{"compound": "C28H26Cu2N6S4", "space_group": "P-1", "method": "r2SCAN+rVV10", "energy above the ground-state hull [meV atom⁻¹]": 202, "atomisation energy per atom [eV per atom]": 4.94, "D_calc [g/cm^3]": 1.70}
{"compound": "HfSnSe2Te2", "space_group": "P-3m1", "system": "-3.6% uniaxial strain along [0001]", "method": "DFT (LDA)", "computed E_gap [eV]": 0.00}
{"compound": "rhombohedral PmNa2RbI6", "space_group": "R3", "method": "DFT-HSE06", "remark": "4f levels left out", "computed E_gap [eV]": 4.36}
{"compound": "rhombohedral Al10ZnO16", "space_group": "R3m", "method": "DFT-r2SCAN", "volume per atom [Å³ per atom]": 9.3}
{"compound": "tetragonal Cd4CsAs3", "space_group": "P4/mmm", "system": "for T = 300 K", "method": "r2SCAN+rVV10", "median group velocity v_g of the heat carriers in the direction of maximum thermal conductivity [km/s]": 1.1, "median phonon scattering time for heat-carrying modes in the direction of best heat conduction [ps]": 9.2}
{"compound": "tetragonal Ta3Si2", "space_group": "P4/mbm", "method": "linear response in r2SCAN", "electron-phonon coupling constant λ": 0.68}
{"compound": "trigonal Zn2NaRbP2", "space_group": "P-3m1", "system": "Al at the Zn position, optimal growth conditions for forming the defect", "method": "r2SCAN with HSE06 band edges", "ΔE_f(q = +1) with the Fermi energy at the VBM [eV]": -0.18}
{"compound": "monoclinic TiLa2SrO6", "space_group": "C2/m", "method": "HSE06+BSE", "remark": "doubtful", "binding energy of the lowest Q = 0 exciton [eV]": 0.761, "lowest dipole-allowed exciton energy [eV]": 4.382, "RI at 589 nm (incl. excitons)": 2.234}
{"compound": "hexagonal TlZnDy", "space_group": "P6_3/mmc", "method": "DFT-r2SCAN", "elastic shear modulus [GPa]": 47.8, "Young's modulus [GPa]": 118, "Poisson ratio": 0.23, "D_calc [g/cm^3]": 10.6, "bulk modulus under hydrostatic loading [GPa]": 70.0, "universal anisotropy": 0.27}
{"compound": "monoclinic Bi2NaRbO4", "space_group": "C2", "method": "DFT-r2SCAN", "energy above the ground-state hull [meV atom⁻¹]": 40, "atomisation energy per atom [eV per atom]": 3.65, "D_calc [g/cm^3]": 6.06, "spin-orbit-corrected formation energy per atom [eV per atom]": -1.342}
{"compound": "monoclinic CeLaRb2S4", "space_group": "P2/m", "method": "r2SCAN+rVV10", "m_e* at 3° from the ab-plane normal [m_0]": 2.0, "effective mass of electrons along the crystallographic b axis [m_0]": 2.3, "effective mass of electrons at an angle of 3° to the crystallographic a axis [m_0]": 3.2}
{"compound": "orthorhombic CuGeO3", "space_group": "Pmma", "method": "r2SCAN+U+rVV10 with independent particles and r2SCAN+U+rVV10's gap", "variation of the optical absorption onset with polarisation [eV]": 0.04, "high-frequency dielectric constant ε_∞ in the independent-particle approximation": 3.92, "experimental value": "electronic permittivity = 3 (along y, axis labelled y in source)"}